DFT results

With r²SCAN+rVV10, we obtain for Ag₂ZnSiTe₂Se₂ (space group C2) a net magnetic moment of 0.00 μB per formula unit. Calculations on wurtzite-derived magnesium germanium nitride with r2SCAN meta-GGA yield a magnetic moment of 0.00 μB/formula unit.